Calculated properties

formula & symmetry & system & method & remark & mean electron mass [electron masses] \\
\hline
orthorhombic LuOBr & Pmmn & - & HLE17 & - & 1.40 \\
tetragonal BeAs2 & I4_122 & - & r²SCAN, without spin-orbit coupling, over all directions & - & 0.33 \\
zircon-type ScAsO4 & I4_1/amd & - & r²SCAN & - & 0.60 \\
orthorhombic Sc4AlN5 & Immm & - & r²SCAN & doubtful & 0.29 \\
rhombohedral Sc3GaAl3N7 & R3m & under uniaxial strain of +1% in the [1-100] direction & r²SCAN & doubtful & 0.47 \\
monoclinic BaCr4S7 & P2_1/c & - & r²SCAN & - & 2.50 \\
monoclinic VHP2O7 & P2_1 & - & r²SCAN+U & - & 27.00 \\
AlAsO4 & P1 & - & MGGAC & - & 0.71 \\